First-principles data

r²SCAN+SOC predicts that hole-type charge carriers in CaO<sub>11</sub>P<sub>2</sub>Ta<sub>2</sub> (C2/c, monoclinic) has a highest power factor over relaxation time (300 K) of 4.7 ×10¹⁰ W/(m K² s), a highest power factor over relaxation time (600 K) of 6.8 ×10¹⁰ W/(m K² s) and a highest power factor over relaxation time (900 K) of 9.2 ×10¹⁰ W/(m K² s). r²SCAN+SOC gives hole-type charge carriers in magnesium tin fluoride (Mg<sub>2</sub>SnF<sub>6</sub>) (P-31m, trigonal) a highest power factor over relaxation time (300 K) of 12 ×10¹⁰ W/(m K² s), a highest power factor over relaxation time (600 K) of 31 ×10¹⁰ W/(m K² s) and a highest power factor over relaxation time (900 K) of 42 ×10¹⁰ W/(m K² s). r²SCAN+SOC gives conduction electrons in GeIrP (Pmn2<sub>1</sub>, orthorhombic) (remark: The undoped crystal's own electrons and holes change the coefficient by 10 μV/K or more up to 10¹⁸ per cm³ at 300 K, up to 10²⁰ at 600 K and up to 10²⁰ at 900 K, and the second set's often at heavier doping and lower temperature too. Those values, of which some even have their sign reversed, hang on the gap, and on giving electrons and holes the same relaxation time. r2SCAN usually makes a gap too narrow. HSE06 gives these bands a gap of 0.45 eV) a highest power factor over relaxation time (300 K) of 10 ×10¹⁰ W/(m K² s), a highest power factor over relaxation time (600 K) of 26 ×10¹⁰ W/(m K² s) and a highest power factor over relaxation time (900 K) of 44 ×10¹⁰ W/(m K² s). HSE06+SOC predicts that hole-type charge carriers in paraelectric hexagonal GaO<sub>3</sub>Y has a highest power factor over relaxation time (300 K) of 10 ×10¹⁰ W/(m K² s), a highest power factor over relaxation time (600 K) of 38 ×10¹⁰ W/(m K² s) and a highest power factor over relaxation time (900 K) of 55 ×10¹⁰ W/(m K² s). HSE06+SOC gives hole-type charge carriers in rubidium scandium oxide (RbScO<sub>2</sub>) (R-3m, rhombohedral) a highest power factor over relaxation time (300 K) of 43 ×10¹⁰ W/(m K² s), a highest power factor over relaxation time (600 K) of 65 ×10¹⁰ W/(m K² s) and a highest power factor over relaxation time (900 K) of 76 ×10¹⁰ W/(m K² s). r²SCAN+SOC gives hole-type charge carriers in FLaTe (P6<sub>3</sub>/mmc, hexagonal) (remark: The undoped crystal's own electrons and holes change the coefficient by 10 μV/K or more up to 10¹⁸ per cm³ at 900 K, and the second set's often at heavier doping and lower temperature too. Those values hang on the gap, and on giving electrons and holes the same relaxation time. r2SCAN usually makes a gap too narrow. HSE06 gives these bands a gap of 1.36 eV) a highest power factor over relaxation time (with a coefficient of at least 100 microvolt per K, 300 K) of 2.6 ×10¹⁰ W/(m K² s) and a highest power factor over relaxation time (with a coefficient of at least 100 microvolt per K, 600 K) of 12 ×10¹⁰ W/(m K² s). HSE06+SOC predicts that conduction electrons in Na<sub>8</sub>O<sub>18</sub>Si<sub>6</sub>Sn (R-3m, rhombohedral) has a highest power factor over relaxation time (300 K) of 2.9 ×10¹⁰ W/(m K² s), a highest power factor over relaxation time (600 K) of 7.9 ×10¹⁰ W/(m K² s) and a highest power factor over relaxation time (900 K) of 14 ×10¹⁰ W/(m K² s). HSE06+SOC predicts that conduction electrons in AsCd<sub>2</sub>P<sub>3</sub>Si<sub>2</sub> (C2, monoclinic) has a highest power factor over relaxation time (300 K) of 6.6 ×10¹⁰ W/(m K² s), a highest power factor over relaxation time (600 K) of 24 ×10¹⁰ W/(m K² s) and a highest power factor over relaxation time (900 K) of 51 ×10¹⁰ W/(m K² s). r²SCAN+SOC predicts that hole-type charge carriers in gallium molybdenum oxide (Ga<sub>2</sub>MoO<sub>6</sub>) (P4<sub>2</sub>/mnm, tetragonal) (remark: The undoped crystal's own electrons and holes change the coefficient by 10 μV/K or more up to 10¹⁸ per cm³ at 900 K, and the second set's often at heavier doping and lower temperature too. Those values hang on the gap, and on giving electrons and holes the same relaxation time. r2SCAN usually makes a gap too narrow. HSE06 gives these bands a gap of 2.00 eV) has a highest power factor over relaxation time (300 K) of 5.4 ×10¹⁰ W/(m K² s), a highest power factor over relaxation time (600 K) of 14 ×10¹⁰ W/(m K² s) and a highest power factor over relaxation time (900 K) of 24 ×10¹⁰ W/(m K² s). r²SCAN+SOC predicts that conduction electrons in AsCa<sub>3</sub>P (P2<sub>1</sub>/c, monoclinic) (remark: The undoped crystal's own electrons and holes change the coefficient by 10 μV/K or more up to 10¹⁸ per cm³ at 900 K, and the second set's often at heavier doping and lower temperature too. Those values hang on the gap, and on giving electrons and holes the same relaxation time. r2SCAN usually makes a gap too narrow. HSE06 gives these bands a gap of 1.48 eV) has a highest power factor over relaxation time (300 K) of 12 ×10¹⁰ W/(m K² s) and a highest power factor over relaxation time (900 K) of 19 ×10¹⁰ W/(m K² s). r²SCAN+SOC gives electrons in Cu3VTe2S2 (Cmm2) (remark: The undoped crystal's own electrons and holes change the coefficient by 10 μV/K or more up to 10¹⁸ per cm³ at 600 K and up to 10²⁰ at 900 K, and the second set's often at heavier doping and lower temperature too. Those values, of which some even have their sign reversed, hang on the gap, and on giving electrons and holes the same relaxation time. r2SCAN usually makes a gap too narrow) a highest power factor over relaxation time (300 K) of 14 ×10¹⁰ W/(m K² s), a highest power factor over relaxation time (600 K) of 28 ×10¹⁰ W/(m K² s) and a highest power factor over relaxation time (900 K) of 35 ×10¹⁰ W/(m K² s). r²SCAN+SOC predicts that conduction electrons in barium calcium tin oxide (Ba<sub>3</sub>CaSn<sub>2</sub>O<sub>6</sub>) (P-3m1, trigonal) has a highest power factor over relaxation time (300 K) of 13 ×10¹⁰ W/(m K² s), a highest power factor over relaxation time (600 K) of 40 ×10¹⁰ W/(m K² s) and a highest power factor over relaxation time (900 K) of 62 ×10¹⁰ W/(m K² s). r²SCAN+SOC gives conduction electrons in Cu<sub>2</sub>Ga<sub>2</sub>S<sub>3</sub>Te (C2, monoclinic) a highest power factor over relaxation time (with a coefficient of at least 100 microvolt per K, 600 K) of 4.1 ×10¹⁰ W/(m K² s) and a highest power factor over relaxation time (with a coefficient of at least 100 microvolt per K, 900 K) of 9.0 ×10¹⁰ W/(m K² s). r²SCAN+SOC gives holes in Y2MgTe4 (C2/m) (remark: The undoped crystal's own electrons and holes change the coefficient by 10 μV/K or more up to 10¹⁸ per cm³ at 900 K, and the second set's often at heavier doping and lower temperature too. Those values hang on the gap, and on giving electrons and holes the same relaxation time. r2SCAN usually makes a gap too narrow. HSE06 gives these bands a gap of 1.25 eV) a highest power factor over relaxation time (with a coefficient of at least 100 microvolt per K, 300 K) of 5.7 ×10¹⁰ W/(m K² s). r²SCAN+SOC predicts that hole-type charge carriers in defect chalcopyrite Al<sub>2</sub>Se<sub>4</sub>Zn has a highest power factor over relaxation time (300 K) of 18 ×10¹⁰ W/(m K² s), a highest power factor over relaxation time (600 K) of 42 ×10¹⁰ W/(m K² s) and a highest power factor over relaxation time (900 K) of 54 ×10¹⁰ W/(m K² s). r²SCAN+SOC gives conduction electrons in Al<sub>2</sub>Cu<sub>2</sub>SeTe<sub>3</sub> (C2, monoclinic) a highest power factor over relaxation time (300 K) of 10 ×10¹⁰ W/(m K² s), a highest power factor over relaxation time (600 K) of 36 ×10¹⁰ W/(m K² s) and a highest power factor over relaxation time (900 K) of 65 ×10¹⁰ W/(m K² s). HSE06+SOC predicts that hole-type charge carriers in potassium sodium indium arsenide (K<sub>2</sub>NaInAs<sub>2</sub>) (Ibam, orthorhombic) has a highest power factor over relaxation time (300 K) of 6.1 ×10¹⁰ W/(m K² s), a highest power factor over relaxation time (600 K) of 12 ×10¹⁰ W/(m K² s) and a highest power factor over relaxation time (900 K) of 16 ×10¹⁰ W/(m K² s). r²SCAN+SOC predicts that conduction electrons in C<sub>4</sub>H<sub>10</sub>CaN<sub>2</sub>O<sub>10</sub> (C2/c, monoclinic) (remark: The electrons are so heavy that they may hop rather than move in bands, which the calculation assumes) has a highest power factor over relaxation time (300 K) of 4.9 ×10¹⁰ W/(m K² s). r²SCAN+SOC gives hole-type charge carriers in CaGeN<sub>2</sub> (I-42d, tetragonal) a highest power factor over relaxation time (300 K) of 4.8 ×10¹⁰ W/(m K² s), a highest power factor over relaxation time (600 K) of 19 ×10¹⁰ W/(m K² s) and a highest power factor over relaxation time (900 K) of 36 ×10¹⁰ W/(m K² s). HSE06+SOC gives conduction electrons in stannite CdCu<sub>2</sub>S<sub>4</sub>Sn (I-42m, tetragonal) a highest power factor over relaxation time (300 K) of 1.5 ×10¹⁰ W/(m K² s), a highest power factor over relaxation time (600 K) of 4.1 ×10¹⁰ W/(m K² s) and a highest power factor over relaxation time (900 K) of 7.5 ×10¹⁰ W/(m K² s). HSE06+SOC gives hole-type charge carriers in N<sub>11</sub>Si<sub>6</sub>Y<sub>3</sub> (P4bm, tetragonal) a highest power factor over relaxation time (300 K) of 6.7 ×10¹⁰ W/(m K² s), a highest power factor over relaxation time (600 K) of 14 ×10¹⁰ W/(m K² s) and a highest power factor over relaxation time (900 K) of 18 ×10¹⁰ W/(m K² s). r²SCAN+SOC gives conduction electrons in cesium lithium niobium sulfide (Cs<sub>2</sub>LiNbS<sub>4</sub>) (P-1, triclinic) a highest power factor over relaxation time (300 K) of 7.0 ×10¹⁰ W/(m K² s), a highest power factor over relaxation time (600 K) of 11 ×10¹⁰ W/(m K² s) and a highest power factor over relaxation time (900 K) of 12 ×10¹⁰ W/(m K² s). r²SCAN+SOC gives hole-type charge carriers in ordered Mg<sub>0.5</sub>Zn<sub>0.5</sub>S (Pmn2<sub>1</sub>, orthorhombic) a highest power factor over relaxation time (300 K) of 12 ×10¹⁰ W/(m K² s), a highest power factor over relaxation time (600 K) of 35 ×10¹⁰ W/(m K² s) and a highest power factor over relaxation time (900 K) of 55 ×10¹⁰ W/(m K² s). r²SCAN+SOC predicts that conduction electrons in AsBeGeP (Cc, monoclinic) (remark: The undoped crystal's own electrons and holes change the coefficient by 10 μV/K or more up to 10¹⁸ per cm³ at 900 K, and the second set's often at heavier doping and lower temperature too. Those values hang on the gap, and on giving electrons and holes the same relaxation time. r2SCAN usually makes a gap too narrow. HSE06 gives these bands a gap of 1.33 eV) has a highest power factor over relaxation time (300 K) of 5.2 ×10¹⁰ W/(m K² s), a highest power factor over relaxation time (600 K) of 24 ×10¹⁰ W/(m K² s) and a highest power factor over relaxation time (900 K) of 57 ×10¹⁰ W/(m K² s). HSE06+SOC predicts that conduction electrons in niobium ruthenium silicide (Nb<sub>2</sub>Ru<sub>3</sub>Si<sub>2</sub>) (R3m, rhombohedral) has a highest power factor over relaxation time (300 K) of 7.1 ×10¹⁰ W/(m K² s), a highest power factor over relaxation time (600 K) of 19 ×10¹⁰ W/(m K² s) and a highest power factor over relaxation time (900 K) of 32 ×10¹⁰ W/(m K² s). HSE06+SOC gives conduction electrons in vanadium oxide (V<sub>2</sub>O<sub>5</sub>) (Cmcm, orthorhombic) a highest power factor over relaxation time (300 K) of 11 ×10¹⁰ W/(m K² s), a highest power factor over relaxation time (600 K) of 18 ×10¹⁰ W/(m K² s) and a highest power factor over relaxation time (900 K) of 21 ×10¹⁰ W/(m K² s). r²SCAN+SOC gives electrons in CdGeAsP (Cc) (remark: The undoped crystal's own electrons and holes change the coefficient by 10 μV/K or more up to 10¹⁸ per cm³ at 900 K, and the second set's often at heavier doping and lower temperature too. Those values hang on the gap, and on giving electrons and holes the same relaxation time. r2SCAN usually makes a gap too narrow. HSE06 gives these bands a gap of 1.06 eV) a highest power factor over relaxation time (300 K) of 1.4 ×10¹⁰ W/(m K² s), a highest power factor over relaxation time (600 K) of 11 ×10¹⁰ W/(m K² s) and a highest power factor over relaxation time (900 K) of 33 ×10¹⁰ W/(m K² s). r²SCAN+SOC predicts that holes in CdZn3Te4 (P-43m) has a highest power factor over relaxation time (with a coefficient of at least 100 microvolt per K, 900 K) of 33 ×10¹⁰ W/(m K² s). r²SCAN+SOC predicts that holes in Ba2SiS4 (P21/m) has a highest power factor over relaxation time (300 K) of 16 ×10¹⁰ W/(m K² s), a highest power factor over relaxation time (600 K) of 29 ×10¹⁰ W/(m K² s) and a highest power factor over relaxation time (900 K) of 38 ×10¹⁰ W/(m K² s). r²SCAN+SOC gives conduction electrons in CdCu<sub>2</sub>GeSTe<sub>3</sub> (Cm, monoclinic) (remark: The undoped crystal's own electrons and holes change the coefficient by 10 μV/K or more up to 10¹⁸ per cm³ at 300 K, up to 10¹⁹ at 600 K and up to 10¹⁹ at 900 K, and the second set's often at heavier doping and lower temperature too. Those values hang on the gap, and on giving electrons and holes the same relaxation time. r2SCAN usually makes a gap too narrow. HSE06 gives these bands a gap of 0.66 eV) a highest power factor over relaxation time (300 K) of 3.1 ×10¹⁰ W/(m K² s), a highest power factor over relaxation time (600 K) of 10 ×10¹⁰ W/(m K² s) and a highest power factor over relaxation time (900 K) of 19 ×10¹⁰ W/(m K² s). r²SCAN+SOC gives hole-type charge carriers in α-NaO<sub>3</sub>V (C2/c, monoclinic) (remark: The holes are so heavy that they may hop rather than move in bands, which the calculation assumes) a highest power factor over relaxation time (300 K) of 11 ×10¹⁰ W/(m K² s), a highest power factor over relaxation time (600 K) of 14 ×10¹⁰ W/(m K² s) and a highest power factor over relaxation time (900 K) of 14 ×10¹⁰ W/(m K² s). r²SCAN+SOC predicts that hole-type charge carriers in rubidium lanthanum tungsten oxide (RbLaW<sub>2</sub>O<sub>8</sub>) (C2/m, monoclinic) (remark: The holes are so heavy that they may hop rather than move in bands, which the calculation assumes) has a highest power factor over relaxation time (300 K) of 6.5 ×10¹⁰ W/(m K² s), a highest power factor over relaxation time (600 K) of 6.2 ×10¹⁰ W/(m K² s) and a highest power factor over relaxation time (900 K) of 6.5 ×10¹⁰ W/(m K² s).